Calculated properties

r2SCAN+U run on CuCrRuO6 (space group Cc) finished: nearest neighbours (Cr–O) = 1.78 Å, nearest neighbours (Ru–O) = 1.84 Å, nearest neighbours (Cu–O) = 1.97 Å
r2SCAN+rVV10 run on hexagonal CdSe(112̄0) on a HfO₂(010) [Pbca] substrate finished: work of separation = 0.97 J/m², shortest distance across = 2.22 Å, interface dipole = -0.12 eV
MACE-MPA-0 (machine-learned potential) run on WN (space group P63mc), started as P63mc (remark: doubtful) finished: formation energy = -0.2 eV/atom [measured: WN (phase not stated): formation enthalpy -24 kJ/mol, or -0.124 eV/atom]
r2SCAN+U run on trigonal AcMo(PO₄)₂ (space group P3̄) finished: field gradient Vzz (P) = -0.63 ×10²¹ V/m², field gradient's asymmetry (P) = 0.00
r2SCAN run on tetragonal Ca₂TiIr₄Si₃ (space group P4̄m2) finished: absorption of a small sphere in water (400 to 700 nm) = 13 μm²/μm³, absorption of a small sphere in water (700 to 1350 nm) = 5.2 μm²/μm³
r2SCAN+U shifted to the HSE06 gap run on orthorhombic Sr₄Fe₄O₁₁ (space group Pnnm) finished: refractive index at 589 nm (along a) = 1.74, refractive index at 589 nm (along b) = 2.63, refractive index at 589 nm (along c) = 1.52
r2SCAN + SOC run on Ba3ScTe5 (space group P63/mcm), electrons (remark: The undoped crystal's own electrons and holes change the coefficient by 10 μV/K or more up to 10²¹ per cm³ at 300 K, up to 10²¹ at 600 K and up to 10²¹ at 900 K, and the second set's often at heavier doping and lower temperature too. Those values, of which some even have their sign reversed, hang on the overlap, and on giving electrons and holes the same relaxation time. r2SCAN can close a real gap. HSE06 gives these bands no gap) finished: highest power factor over relaxation time (300 K) = 0.38 ×10¹⁰ W/(m K² s), highest power factor over relaxation time (600 K) = 0.0011 ×10¹⁰ W/(m K² s)
r2SCAN run on tetragonal PbO₂ (space group I4₁/amd) finished: mean phonon frequency (Pb) = 131 cm-1, mean phonon frequency (O) = 375 cm-1
r2SCAN run on RbNa3(NO3)4 (space group R32) finished: energy above hull = 22 meV/atom, cohesive energy = 3.85 eV/atom, density = 2.40 g/cm³
HSE06 run on BaMnO(BO3) (space group Pnma), (101) surface, ending in O (out of BaO3) over B, Ba, BaO2 (out of BaO3) and O, from the bulk band edges finished: surface ionization energy = 5.0 eV
r2SCAN run on triclinic Bi₆MgNb₃O₁₈ (space group P1) finished: effective density of valence states at 300 K = 3.1e+20 per cm³, distance to the next valence band of its spin = 0.03 eV, distance to the valence top of the other spin = 0.00 eV
HSE06 run on orthorhombic Y₃CoO₆ (space group Cmc2₁) (remark: the magnetic order is undecided) finished: largest atomic moment = 2.85 μB, magnetisation = 0.35 T, lead of parallel spins over the best other order = 1 meV per magnetic atom
vdW-DF3-opt2 run on orthorhombic Ba₃GeS₅ (space group Pnma) finished: formation energy = -1.7 eV/atom
r2SCAN+U run on TaMoO4 (space group P-421m) finished: bulk modulus = 228 GPa
r2SCAN run on orthorhombic Sc₂Pd₅Sn (space group Pbam) finished: reflectance (450 nm) = 52 %, reflectance (550 nm) = 52 %, reflectance (633 nm) = 52 %, reflectance (650 nm) = 52 %
r2SCAN+rVV10 with HSE06 band edges run on cubic Cd₃ZnSe₄ (space group P4̄3m), N dopant on a Se site (NSe), in the growth that favours it most (remark: further charges may be stable) finished: formation energy with Fermi level in mid gap = 2.68 eV